PBE+D3(BJ) gives Ti2CS2 (I4/mmm) a unit cell volume of 165.8 Å³ and a number of formula units Z of 2.

GGA-PBEsol predicts that TiNi6Cd (P4/mmm) has a conventional cell volume (8 atoms) of 94.34 Å³ and a volume per atom of 11.79 Å³.

SevenNet-0 (machine-learned potential) predicts that Ag2NbO6Ta (Amm2, no. 38) has a cell volume of 360.5 Å³ and a number of formula units Z of 2.

r²SCAN predicts that Ni6GaAs (P4/mmm) has a conventional cell volume (8 atoms) of 88.64 Å³ and a volume per atom of 11.08 Å³.